DFT results

Ba4Zr3O10 (I4/mmm, No. 139), temp. 300 K | DFT (r2SCAN) | phonon frequency at 50% of cumulative κ_lat (grain size 100 nm) 136 cm⁻¹ | phonon frequency at 90% of cumulative κ_lat (grain size 100 nm) 309 cm⁻¹
Sn3S (Pmm2, No. 25), +1% (001) biaxial strain | SCAN (remark: doubtful: the k-mesh, or the interpolation on it, may be too coarse) | electronic DOS in a window of about ±0.2 eV centered on the Fermi energy 0.361 states/eV per atom | mean Fermi velocity ⟨vF⟩ 8.058 10⁵ m/s
Ca2SSe (R-3m, No. 166), -1.5% [0001] uniaxial strain | DFT (LDA) | cell volume per atom 22.7 Å3/atom
Mg4SnGe (R-3m, No. 166), temp. 600 K | DFT (r2SCAN) | force from third-order IFCs as % of that from second-order IFCs at classical thermal displacements 30 | four-phonon share of heat-carrying phonon scattering in per cent 11 | percentage contribution of tunneling to thermal conductivity 9
NbMn4Mg (F-43m, No. 216) | WC | electronic DOS in a window of about ±0.2 eV centered on the Fermi energy 1.253 states/eV per atom | spin polarisation of the electronic states near the Fermi level -8.34 % | largest atomic spin magnetic moment 2.200 μB
Pb3SnSe4 (P4/mmm, No. 123) | DFT (r2SCAN) | cell volume per atom 29.0 Å3/atom
CoO (R-3m) | hybrid DFT (HSE06) | computed minimum direct band gap 4.24 eV
a-ZrSiO4, Ag at an interstitial site (Ag_i), site-averaged, EF at VBM, μ_Ag from fcc Ag | DFT (r2SCAN) (remark: the same calculation in HSE06 failed its lab check; a learned potential made the glass) | formation energy in charge state +2 -1.68 eV | formation energy in charge state +1 -1.63 eV | formation energy in charge state 0 2.15 eV | formation energy in charge state -1 5.85 eV